formula, space group, system, theory, result
Ca1 Ir2 V2, "I4/mmm, no. 139", -, r2SCAN, highest spin moment in any atom-centred sphere 0.97 Bohr magnetons
Gd5 La3 O12, "I2_12_12_1, no. 24", "(0 1 1) facet, O termination above GdO2 and 2 La, from the bulk band edges", r2SCAN, surface electron affinity χ 0.5 eV
ordered Ge0.5Si0.5O2, "P3_121, no. 152", -, r2SCAN, occupation n_2p per O atom 5.1; occupied O 2p band center relative to the valence band maximum -2.27 eV
Ga5 Te8 Tl1, "I-4m2, no. 119", (3 1 0) facet, r2SCAN+rVV10, surface energy γ 0.5 J/m^2